At the DFT (r2SCAN) level, TaN (tantalum nitride) (P-62m) shows an average vibrational frequency of the tantalum atoms of 185 cm-1 and an average vibrational frequency of the nitrogen atoms of 615 cm-1. According to MACE-MPA-0 (machine-learned potential), Ca3Mg (P-6m2) has a volume per atom of 38.1 A^3/atom. At the DFT (r2SCAN) level, Ba3O12Sn4Sr (Pmmm) shows a bulk modulus B_0 of 161 GPa. According to DFT (PBEsol), substitutional germanium on the tin site (GeSn) in Sc5Sn3 (P63/mcm) (dopant: Ge, 16.7%) has a D(E) averaged from about 0.4 eV below to about 0.4 eV above E_F of 0.752 states/eV per atom.